Q: What does r2SCAN meta-GGA give for Zr5GaSn2 (I4/mcm, no. 140)?
A: The distance to the convex hull is 0.0 meV/atom, the cohesive energy (E_coh) is 5.37 eV atom⁻¹, the N(EF) is 0.80 per eV per atom, the unrenormalized Sommerfeld coefficient γ0 is 15.20 mJ/(mol K²), the crystal density is 7.33 g cm⁻³ and the formation energy with SOC is -0.640 eV atom⁻¹.

Q: What does r2SCAN meta-GGA give for Y12Co5Bi (Immm, no. 71)?
A: The distance to the convex hull is 0.0 meV/atom, the cohesive energy (E_coh) is 4.40 eV atom⁻¹, the N(EF) is 0.53 per eV per atom, the unrenormalized Sommerfeld coefficient γ0 is 22.3 mJ/(mol K²), the crystal density is 5.76 g cm⁻³ and the formation energy with SOC is -0.207 eV atom⁻¹.